Simulation summary

KVPO4·H2O (Pmn21, orthorhombic) was studied in r²SCAN+U, where its me* along a equals 0.48 m_0, its me* along c equals 0.49 m_0 and its electron effective mass along the b axis equals 0.51 m_0.

Within r2SCAN, Ag2Bi2S3Cl2 (P-1, triclinic) is found to have an electron m* at 5° relative to the c axis of 0.58 m_0, an electron mass in a direction 4° away from the perpendicular to the b–c plane of 0.84 m_0 and an electron effective mass at 4° from the normal to the ac plane of 1.9 m_0.

Within r²SCAN+rVV10, Rb4Pm3TmS8 (R-3m, rhombohedral) is found to have an electron eff. mass (ab plane) of 0.58 m_0 and a me* along c of 0.80 m_0.

Within r²SCAN+U, SrCoNpO5 (C2/c, monoclinic) is found to have an electron m* at 2° relative to the c axis of 1.1 m_0, an electron effective mass along the b axis of 6.1 m_0 and an electron mass in a direction 2° away from the perpendicular to the b–c plane of 11 m_0.

BaCuF4 (I4/mcm, tetragonal) was studied in r2SCAN, where its electron eff. mass (ab plane) equals 27 m_0.

In experiments on SnS (Pnma), the electron mass is 0.45 m_e (density-of-states, approximate). orthorhombic SnS (Pnma, orthorhombic) was studied in r²SCAN+rVV10, where its electron effective mass along the b axis equals 0.18 m_0, its me* along c equals 0.23 m_0 and its me* along a equals 0.55 m_0.

Within r2SCAN, NaLaNiH6 (P3m1, trigonal) is found to have an electron eff. mass (ab plane) of 1.8 m_0 and a me* along c of 4.4 m_0.

SrMgAsBr (R-3m) was studied in r²SCAN+rVV10, where its electron eff. mass (ab plane) equals 0.31 m_0 and its me* along c equals 1.7 m_0.

C13H10O5 (P-1) was studied in r²SCAN+rVV10, where its electron effective mass at 12° from the normal to the ac plane equals 9.8 m_0 and its electron effective mass at 12° from the a axis equals 24 m_0.

C12H20CuN12Na2O18 (P-1, triclinic) was studied in r²SCAN+rVV10, where its me* along a equals 24 m_0.

BaIn2P2 (P21/c, monoclinic) was studied in r²SCAN+rVV10, where its electron m* at 9° relative to the c axis equals 0.26 m_0, its electron mass in a direction 9° away from the perpendicular to the b–c plane equals 1.1 m_0 and its electron effective mass along the b axis equals 1.1 m_0.

AgIO2F2 (Cmcm, orthorhombic) was studied in r²SCAN+rVV10, where its me* along c equals 0.86 m_0, its me* along a equals 1.1 m_0 and its electron effective mass along the b axis equals 2.0 m_0.

Within r2SCAN, BaNbF6 (C2/m) is found to have an electron mass in a direction 9° away from the perpendicular to the b–c plane of 7.2 m_0 and an effective mass of electrons in the plane perpendicular to that direction of 9.3 m_0.

Fe2VCl8 (C2/m, monoclinic) was studied in r²SCAN+U+rVV10, where its me* along c equals 9.8 m_0.

Within r2SCAN, Ni(IO3)2 (P21, monoclinic) is found to have an electron effective mass at 2° from the a axis of 4.3 m_0, an electron effective mass along the b axis of 8.6 m_0 and an effective electron mass at 2° to the ab-plane normal of 34 m_0.

SrInTaO5 (C2/c) was studied in r2SCAN, where its electron effective mass along the b axis equals 0.39 m_0, its electron mass in a direction 16° away from the perpendicular to the b–c plane equals 0.47 m_0 and its electron m* at 16° relative to the c axis equals 0.66 m_0.